Calculations on monoclinic BiInSe$_{2}$ (space group No. 12) with r2SCAN+rVV10 yield a modulus of elasticity in shear of 12.1 GPa, an elastic modulus (E) of 33.1 GPa, a lateral contraction ratio ν of 0.36, a D$_{calc}$ of 6.63 g/cm^3, a bulk modulus of 37.3 GPa and a universal anisotropy index (5G_V/G$_{R}$ + K$_{V}$/K$_{R}$ − 6) of 13.
With r²SCAN, we obtain for trigonal Ba$_{10}$(PO$_{4}$)$_{6}$S (space group No. 147) a modulus of elasticity in shear of 30.0 GPa, an elastic modulus (E) of 78.2 GPa, a lateral contraction ratio ν of 0.30, a D$_{calc}$ of 4.68 g/cm^3, a bulk modulus of 65.6 GPa and a universal anisotropy index (5G_V/G$_{R}$ + K$_{V}$/K$_{R}$ − 6) of 0.06.
Calculations on monoclinic LiNi$_{6}$O$_{7}$ (space group No. 12) with r²SCAN yield a modulus of elasticity in shear of 96 GPa and an elastic modulus (E) of 248 GPa.
Calculations on monoclinic AlWO$_{2}$Cl$_{4}$ (space group No. 12) with r2SCAN+U+rVV10 yield a modulus of elasticity in shear of 31 GPa and an elastic modulus (E) of 74 GPa.